We ran r2SCAN on Ba2Au3Sn in Pmm2, No. 25 and found that its 5p-projected electron count per Ba site in the occupied bands is 6.0, its centre of gravity of the occupied Ba 5p states with respect to the Fermi energy is -13.84 eV, its 5d-projected electron count per Au site in the occupied bands is 9.8, its centre of gravity of the occupied Au 5d states with respect to the Fermi energy is -4.41 eV, its 5s-projected electron count per Sn site in the occupied bands is 1.7 and its centre of gravity of the occupied Sn 5s states with respect to the Fermi energy is -7.21 eV. When Zn2HfO4 in C2/m, No. 12 (-0.5% biaxial strain parallel to (010)) is calculated with PBEsol (remark: without LO-TO splitting), the highest Γ-point phonon frequency is 730 cm-1.